La3Sn2Ge2 (Immm, orthorhombic) / r2SCAN meta-GGA / DOS at the Fermi level: 0.46 per eV per atom
Lu5Sn3O (P63/mcm) / r2SCAN meta-GGA / DOS at the Fermi level: 0.31 per eV per atom
Hf27P16 (Immm, orthorhombic) / r2SCAN meta-GGA / DOS at the Fermi level: 0.41 per eV per atom
Pd8Ga2Si (C2/m) / r2SCAN meta-GGA / DOS at the Fermi level: 0.32 per eV per atom